Simulation summary

r²SCAN run on rhombohedral Li-Ga-Al compound Li11Ga2Al7 in R-3m, No. 166 finished: volumetric mass density = 2.15 g/cm^3, decomposition energy (negative if stable) = 44 meV per atom, crystal binding energy relative to isolated atoms = 2.60 eV/atom, density of states at the Fermi energy = 0.20 per eV per atom
r²SCAN run on Zr3NbC4 in Pm-3m finished: volumetric mass density = 6.85 g/cm^3, decomposition energy (negative if stable) = 17 meV per atom, crystal binding energy relative to isolated atoms = 7.66 eV/atom, density of states at the Fermi energy = 0.22 per eV per atom
r²SCAN run on hexagonal InTiS2 (indium titanium sulfide) in P6_3/mmc, No. 194 finished: volumetric mass density = 4.41 g/cm^3, decomposition energy (negative if stable) = 19 meV per atom, crystal binding energy relative to isolated atoms = 4.43 eV/atom, density of states at the Fermi energy = 0.51 per eV per atom
r²SCAN run on Ni69Si31 glass (remark: a learned potential made the glass) finished: gravimetric density = 7.476 g/cm^3, average coordination number = 11.893, bond length (mean) = 2.470 angstrom, ΔE_f = -0.397 eV/atom
r²SCAN run on rhombohedral Y3AlO6 (yttrium aluminum oxide) in R-3, No. 148, at 9 GPa finished: volumetric mass density = 5.217 g/cm^3, average nearest-neighbor distance ⟨d_NN⟩ = 1.999 angstrom, minimum distance from Al to any other atom = 1.907 angstrom
r2SCAN+U run on rhombohedral BaFe3(CO3)4 in R3, No. 146 finished: volumetric mass density = 3.99 g/cm^3
r2SCAN+rVV10 run on amorphous Si56B24Sr20 oxide (remark: a learned potential made the glass) finished: gravimetric density = 2.742 g/cm^3, Young's modulus of elasticity = 55.072 GPa, average cation CN = 4.351, bond length (mean) = 1.887 angstrom, ΔE_f = -2.961 eV/atom
GGA-PBEsol run on tetragonal Mn-Co-Pt-Ni compound Mn5Co3PtNi in P4mm, No. 99 finished: volumetric mass density = 9.787 g/cm^3, average nearest-neighbor distance ⟨d_NN⟩ = 2.476 angstrom, cell length a = 2.878 angstrom, unit cell dimension c = 14.45 angstrom, mean first-shell distance ⟨R⟩ for the Mn site = 2.628 angstrom
r2SCAN+U+rVV10 run on triclinic V3OF11 in P1, No. 1 finished: volumetric mass density = 3.45 g/cm^3
r²SCAN run on orthorhombic CrFeCo3RhSi2 in Pmm2, No. 25 finished: volumetric mass density = 7.96 g/cm^3, decomposition energy (negative if stable) = 41 meV per atom, crystal binding energy relative to isolated atoms = 5.04 eV/atom, density of states at the Fermi energy = 0.31 per eV per atom
r²SCAN run on cubic Ba6ZrSe2S6 in Fm-3m, No. 225 finished: volumetric mass density = 4.079 g/cm^3, average nearest-neighbor distance ⟨d_NN⟩ = 2.933 angstrom, cell length a = 12.72 angstrom, average distance from S to the nearest atom = 2.650 angstrom, average distance from Se to the nearest atom = 3.181 angstrom
r2SCAN+U+rVV10 run on GeV2F12 in P21 finished: volumetric mass density = 3.75 g/cm^3, decomposition energy (negative if stable) = 25 meV per atom
r2SCAN+rVV10 run on Ge26Se40Te34 glass (remark: a learned potential made the glass) finished: specific mass = 4.77 g/cm^3
r2SCAN+rVV10 run on amorphous La61Si39 oxide (remark: a learned potential made the glass) finished: gravimetric density = 5.122 g/cm^3, Young's modulus of elasticity = 80.763 GPa, average cation CN = 5.972, bond length (mean) = 2.284 angstrom, ΔE_f = -3.518 eV/atom
r2SCAN+rVV10 run on amorphous Sb28Ge10Se42S20 (remark: a learned potential made the glass) finished: specific mass = 4.51 g/cm^3
r²SCAN run on monoclinic niobium pentoxide (Nb2O5) in C2, No. 5 finished: volumetric mass density = 5.55 g/cm^3; vs experimental value: Nb2O5 (phase not stated): density = 4.55 g/cm³
r²SCAN run on orthorhombic Pd3V2Se8 (palladium vanadium selenide) in Pbam, No. 55 finished: volumetric mass density = 6.11 g/cm^3, decomposition energy (negative if stable) = 14 meV per atom, crystal binding energy relative to isolated atoms = 3.81 eV/atom
r²SCAN run on orthorhombic U-Zr-Tc compound UZr3Tc4 in Pmmm, No. 47 finished: volumetric mass density = 10.49 g/cm^3, decomposition energy (negative if stable) = 9 meV per atom, crystal binding energy relative to isolated atoms = 6.33 eV/atom, density of states at the Fermi energy = 0.66 per eV per atom
r²SCAN run on Cd2HgCu2S5 in R3m finished: volumetric mass density = 5.408 g/cm^3, average nearest-neighbor distance ⟨d_NN⟩ = 2.376 angstrom, cell length a = 3.910 angstrom, unit cell dimension c = 49.59 angstrom, average distance from the Cu site to its 4 nearest neighbors = 2.318 angstrom
r2SCAN+U run on monoclinic CoMnF6 (cobalt manganese fluoride) in P2/c, No. 13 finished: volumetric mass density = 3.89 g/cm^3, decomposition energy (negative if stable) = 42 meV per atom
r2SCAN+D3(BJ) run on trigonal ordered Ta0.5Nb0.5S0.5Se1.5 in P3m1, No. 156 finished: volumetric mass density = 6.969 g/cm^3, average nearest-neighbor distance ⟨d_NN⟩ = 2.552 angstrom, cell length a = 3.419 angstrom, unit cell dimension c = 12.78 angstrom, average distance from the Nb site to its 6 nearest neighbors = 2.589 angstrom
r²SCAN run on AgBO2 in I-42d finished: volumetric mass density = 6.760 g/cm^3, average nearest-neighbor distance ⟨d_NN⟩ = 1.727 angstrom, cell length a = 4.676 angstrom, unit cell dimension c = 6.771 angstrom, average distance from the Ag site to its 4 nearest neighbors = 2.402 angstrom
r2SCAN+rVV10 run on amorphous Ta65Zr27Si8 oxide (remark: a learned potential made the glass) finished: specific mass = 6.81 g/cm^3
r²SCAN run on orthorhombic Zr-Zn-Sn compound Zr2Zn2Sn in Cmmm, No. 65 finished: volumetric mass density = 7.62 g/cm^3, decomposition energy (negative if stable) = 53 meV per atom, crystal binding energy relative to isolated atoms = 3.95 eV/atom, density of states at the Fermi energy = 0.48 per eV per atom